According to r²SCAN+rVV10, ordered Sn0.5Ge0.5As0.5P0.5 (No. 156) has a shear modulus G of 32.7 GPa, a Young's modulus of 79.3 GPa, a transverse contraction ratio of 0.21, a volumetric mass density of 5.19 g/cm³, a B of 43.2 GPa and an A^U of 1.0. According to DFT (r2SCAN), Bi2MgSnO6 (No. 146) has a shear modulus G of 43.8 GPa, a Young's modulus of 114 GPa, a transverse contraction ratio of 0.30, a volumetric mass density of 8.17 g/cm³, a B of 89.2 GPa and an A^U of 1.7. At the r²SCAN+rVV10 level, C14H16N2O6Zn (No. 2) shows a shear modulus G of 7.2 GPa, a Young's modulus of 18.5 GPa, a transverse contraction ratio of 0.29, a volumetric mass density of 1.74 g/cm³, a B of 12.5 GPa and an A^U of 4.6. At the r²SCAN+rVV10 level, BaLaAuSe3 (No. 11) shows a shear modulus G of 22.5 GPa, a Young's modulus of 58.0 GPa, a transverse contraction ratio of 0.29, a volumetric mass density of 6.65 g/cm³, a B of 44.8 GPa and an A^U of 0.62. At the r²SCAN+rVV10 level, C4H3Cl4O4Rb (No. 2) shows a shear modulus G of 6.9 GPa, a Young's modulus of 17.8 GPa, a transverse contraction ratio of 0.28, a volumetric mass density of 2.34 g/cm³, a B of 13.2 GPa and an A^U of 0.76. At the DFT (r2SCAN) level, CsNb4O6 (No. 123) shows a shear modulus G of 115 GPa and a Young's modulus of 288 GPa. At the DFT (r2SCAN) level, Gd2HfS5 (No. 62) shows a shear modulus G of 48.4 GPa, a Young's modulus of 123 GPa, a transverse contraction ratio of 0.27, a volumetric mass density of 6.59 g/cm³, a B of 88.0 GPa and an A^U of 0.12. At the DFT (r2SCAN) level, MnSi3P5 (No. 1) shows a shear modulus G of 100 GPa and a Young's modulus of 234 GPa.